Simulation summary

Task: estimate the HSE06+D3 result for CaIn(OH)S₂ in R-3m, No. 166.
Answer: unit cell volume (hexagonal axes, Z = 6) 613.8 Å³